Calculated properties

Cu₃Au₈Al₂ (space group No. 65)
functional: r²SCAN
absorption of a small sphere in water (400 to 700 nm): 24 μm²/μm³
absorption of a small sphere in water (700 to 1350 nm): 1.2 μm²/μm³

Ir₂CrGe (space group No. 139)
functional: r²SCAN
absorption of a small sphere in water (400 to 700 nm): 7.0 μm²/μm³
absorption of a small sphere in water (700 to 1350 nm): 2.2 μm²/μm³

YAgAl₂ (space group No. 166)
functional: r²SCAN
absorption of a small sphere in water (400 to 700 nm): 14 μm²/μm³
absorption of a small sphere in water (700 to 1350 nm): 6.4 μm²/μm³

BiCu2Se3 (space group C2/m)
functional: r2SCAN+rVV10
absorption of a small sphere in water (400 to 700 nm): 9.8 μm²/μm³
absorption of a small sphere in water (700 to 1350 nm): 6.7 μm²/μm³

W2Mo (space group I4/mmm)
functional: r²SCAN
absorption of a small sphere in water (400 to 700 nm): 9.7 μm²/μm³
absorption of a small sphere in water (700 to 1350 nm): 5.3 μm²/μm³

LaPdPtSb₂ (space group No. 129)
functional: r²SCAN
absorption of a small sphere in water (400 to 700 nm): 17 μm²/μm³
absorption of a small sphere in water (700 to 1350 nm): 7.6 μm²/μm³

TaPt2Zn (space group P4/mmm)
functional: r²SCAN
absorption of a small sphere in water (400 to 700 nm): 14 μm²/μm³
absorption of a small sphere in water (700 to 1350 nm): 4.5 μm²/μm³

Pd₃Au₂Sn (space group No. 65)
functional: r²SCAN
absorption of a small sphere in water (400 to 700 nm): 22 μm²/μm³
absorption of a small sphere in water (700 to 1350 nm): 5.3 μm²/μm³